the study of a defect (r2SCAN, against HSE06's band edges) run on Cd2GeAs4 (Pnma, No. 62), interstitial selenium finished: ΔEf of the defect at midgap under optimal growth conditions for its formation = 2.63 eV, interstitial formation energy at mid-gap (elemental reference) = 1.51 eV
the study of a defect (r2SCAN, against HSE06's band edges) run on zinc-blende GeSi (F-43m), Ga on Si's site finished: ΔEf of the defect at midgap under optimal growth conditions for its formation = 0.00 eV
the study of a defect (r2SCAN, against HSE06's band edges) run on ordered Sc0.25Ga0.75N (Cm, No. 8), interstitial copper finished: ΔEf of the defect at midgap under optimal growth conditions for its formation = 2.87 eV, interstitial formation energy at mid-gap (elemental reference) = 2.82 eV
the study of a defect (r2SCAN, against HSE06's band edges) run on ilmenite-type ZnTiO3 (R-3), interstitial Ni finished: ΔEf of the defect at midgap under optimal growth conditions for its formation = 0.46 eV, interstitial formation energy at mid-gap (elemental reference) = 0.46 eV
the study of a defect (r2SCAN, against HSE06's band edges, with one trapped carrier's self-interaction removed) run on silver indium diphosphate (AgInP2O7) (P2_1/c, No. 14), phosphorus-site silicon finished: ΔEf of the defect at midgap under optimal growth conditions for its formation = 0.86 eV
the study of a defect (r2SCAN, against HSE06's band edges) run on Zn2Ga2O5 (R3m, No. 160), interstitial cobalt finished: ΔEf of the defect at midgap under optimal growth conditions for its formation = 0.79 eV, interstitial formation energy at mid-gap (elemental reference) = 0.79 eV
the study of a defect (r2SCAN, against HSE06's band edges) run on Zn3Mo2O9 (P2_1/m, No. 11), oxygen interstitial finished: ΔEf of the defect at midgap under optimal growth conditions for its formation = 2.34 eV, interstitial formation energy at mid-gap (elemental reference) = 1.24 eV
the study of a defect (r2SCAN, against HSE06's band edges) run on Al2HfO5 (Cmcm, No. 63), interstitial fluorine finished: ΔEf of the defect at midgap under optimal growth conditions for its formation = -0.34 eV, interstitial formation energy at mid-gap (elemental reference) = -3.30 eV
the study of a defect (r2SCAN+rVV10, against HSE06's band edges) run on Ga4SnSb2Se (I-42m, No. 121), antimony-site carbon finished: ΔEf of the defect at midgap under optimal growth conditions for its formation = 1.67 eV
the study of a defect (r2SCAN+rVV10, against HSE06's band edges) run on PbTh2O5 (P4/nmm, No. 129), oxygen-site nitrogen finished: ΔEf of the defect at midgap under optimal growth conditions for its formation = 3.12 eV
the study of a defect (r2SCAN+rVV10, against HSE06's band edges, with one trapped carrier's self-interaction removed) run on LiScS2 (Pmmn, No. 59), sulfur-site phosphorus finished: ΔEf of the defect at midgap under optimal growth conditions for its formation = 1.04 eV
the study of a defect (r2SCAN, against HSE06's band edges) run on strontium aluminate (SrAl2O4) (P2_1, No. 4), interstitial hydrogen finished: ΔEf of the defect at midgap under optimal growth conditions for its formation = 1.05 eV
the study of a defect (r2SCAN, against HSE06's band edges) run on chalcopyrite CdSiAs2 (I-42d), Cd vacancy finished: ΔEf of the defect at midgap under optimal growth conditions for its formation = 1.14 eV